Zr₃Hg [#221]; two-component LDA; positron bulk lifetime τb: 145 ps